Compound & Symmetry & Case & Theory & Remark & Result \\
\hline
MoPt2-type VNi$_{2}$ & - & +3% uniaxial strain along [001] & r²SCAN & - & longest distance from Ni to its first shell of neighbours 2.589 Å; mean transverse strain -0.851 % \\
ordered In$_{0.5}$Ga$_{0.5}$S & C2/c, #15 & - & r2SCAN+rVV10 & - & volume 23.7 Å³/atom \\
LaRh$_{6}$In$_{5}$ & Cmmm, #65 & neutral vacancy on the rhodium sublattice (13-fold site), 36-atom cell, from the pure elements & PET-OMAD-S (machine-learned potential) & - & defect formation energy 0.38 eV \\
GaAlN2 & R-3m & +1.5% shear strain between [0001] and [1-100] & r²SCAN & - & mean distance to the nearest neighbour 2.040 Å; shortest distance from Ga to its first shell of neighbours 2.077 Å; longest distance from Ga to its first shell of neighbours 2.106 Å \\
K3InP2 & Ibam & - & r2SCAN+rVV10 & - & mean electron mass 0.21 m_e \\
Mg$_{6}$NiCu & Amm2, #38 & - & r²SCAN & - & interband ε2 (0.5 eV) 66; interband ε2 (0.75 eV) 36; interband ε2 (1 eV) 40; interband ε2 (1.25 eV) 49; interband ε2 (1.5 eV) 35; interband ε2 (2 eV) 19 \\
RuAl(110) contact to monolayer MoSSe (Se side down) & - & - & r2SCAN+rVV10 with HSE06 band edges & this method failed a lab check: a barrier's change between two contacts, against spectra & electron barrier 0.916 eV; hole barrier 1.03 eV \\
K$_{2}$Co(H$_{2}$P$_{2}$O$_{7}$)$_{2}$·2H$_{2}$O & P$\bar{1}$, #2 & at 300 K & r2SCAN+U & - & lattice thermal conductivity 1.2 W/(m K); isotopically pure lattice thermal conductivity 1.2 W/(m K); lattice thermal conductivity in 100 nm grains 1.1 W/(m K); lattice thermal diffusivity 0.60 mm²/s; isochoric heat capacity 1.98 MJ/(m³ K) \\